Simulation summary

At the r2SCAN meta-GGA level, La$_3$CoZn (10$\bar{2}$) [P2$_1$/m] shows an E$_{surf}$ of 0.71 J/m2.
According to r2SCAN+rVV10, the (11-20) surface of LiCuTe [P63mc] has an E$_{surf}$ of 0.62 J/m2.
At the r2SCAN+rVV10 level, the (100) surface of PtNi3 [I4/mmm] (7.2 Å film) (remark: doubtful: it includes the strain energy of another functional's geometry) shows an E$_{surf}$ of 2.75 J/m2.
At the r2SCAN meta-GGA level, Hf$_2$Zr$_5$B$_4$N$_4$ (0001) [R$\bar{3}$m] shows an E$_{surf}$ of 2.06 J/m2.
According to r2SCAN meta-GGA, the (100) surface of Ba15SrZr12Ti4O48 [Cm] has an E$_{surf}$ of 1.15 J/m2.
At the r2SCAN meta-GGA level, HfZr$_2$V$_2$MnGe$_3$ (001) [Pmmn] shows an E$_{surf}$ of 1.96 J/m2.
At the r2SCAN meta-GGA level, the (1-13) surface of Li7AlNb2O10 [P1] shows an E$_{surf}$ of 0.89 J/m2.
At the r2SCAN meta-GGA level, Ni$_5$Zn$_8$ (110) [I$\bar{4}$3m] (no spin) shows an E$_{surf}$ of 1.53 J/m2.